Computed values

Within PBE+D3(BJ), a sheet of NbWMo2S8 (Cm) (1 layer) is found to have an energy of cleavage of 0.6 J m⁻².

Within MACE-MPA-0+D3(BJ) (machine-learned potential), a sheet of BiSbSTe2 (R3m) (3 layers) is found to have an energy of cleavage of 0.4 J m⁻².

A sheet of InSbSe3 (R3m) (2 layers) was studied in PET-OMAD-S+D3(BJ) (machine-learned potential), where its energy of cleavage equals 0.7 J m⁻².

Within r2SCAN+D3(BJ), an ultrathin sheet of HfSnSe2Te2 (#6) (1 ML) is found to have an energy of cleavage of 0.3 J m⁻².

Within rev-vdW-DF2, a sheet of BN (Fmm2) (3 layers) is found to have an energy of cleavage of 0.4 J m⁻².

Within DFT (LDA), a sheet of Bi3Se4 (R-3m) (2 layers) (remark: doubtful) is found to have an energy of cleavage of 0.4 J m⁻².

A sheet of 3R-WS2 (R3m) (2 layers) was studied in PBE+D3(BJ), where its energy of cleavage equals 0.6 J m⁻².

Within r2SCAN+D3(BJ)-ATM, an ultrathin sheet of Ti4N4Cl3Br (#42) (2 monolayers) is found to have an energy of cleavage of 0.2 J m⁻².

A sheet of Bi2SeTe2 (R3m) (1 layer) was studied in PET-MAD-S 1.6+D3(BJ) (machine-learned potential), where its energy of cleavage equals 0.4 J m⁻².

Within PBE+D3(BJ), an ultrathin sheet of vanadium(III) oxychloride (#59) (1 ML) is found to have an energy of cleavage of 0.3 J m⁻².

Within PET-OMat-S+D3(BJ) (machine-learned potential), a sheet of WMoS2Se2 (Cm) (3 layers) is found to have an energy of cleavage of 0.5 J m⁻².

Within PBE+D3(BJ), an ultrathin sheet of tungsten sulfoselenide (#164) (1 ML) is found to have an energy of cleavage of 0.6 J m⁻².

A sheet of BiTaSe4 (Cm) (1 layer) was studied in PBE+D3(BJ), where its energy of cleavage equals 0.4 J m⁻².

Within PBE+D3(BJ), an ultrathin sheet of MoReS4 (#12) (1 ML) is found to have an energy of cleavage of 0.6 J m⁻².

Within MACE-MPA-0+D3(BJ) (machine-learned potential), a sheet of ScSbSe2Te (R3m) (1 layer) is found to have an energy of cleavage of 0.5 J m⁻².

An ultrathin sheet of copper(I) iodide (#129) (1 ML) was studied in PBE+D3(BJ), where its energy of cleavage equals 0.4 J m⁻².

Within optB88-vdW, an ultrathin sheet of ZnPTe3 (#12) (2 monolayers) is found to have an energy of cleavage of 0.3 J m⁻².

A sheet of γ-GaSe (R3m) (1 layer) was studied in DFT (LDA), where its energy of cleavage equals 0.1 J m⁻².

Within rev-vdW-DF2, an ultrathin sheet of manganese phosphorus trisulfide (#12) (1 ML) (remark: not the ground state) is found to have an energy of cleavage of 0.3 J m⁻².

Within PET-OMAD-S+D3(BJ) (machine-learned potential), an ultrathin sheet of Zn2NCl (#156) (2 monolayers) is found to have an energy of cleavage of 0.5 J m⁻².

An ultrathin sheet of ZrSSe (#12) (2 monolayers) was studied in r2SCAN+D3(BJ), where its energy of cleavage equals 0.3 J m⁻².

A sheet of GeSb2Se4 (R3m) (1 layer) was studied in DFT (LDA), where its energy of cleavage equals 0.4 J m⁻².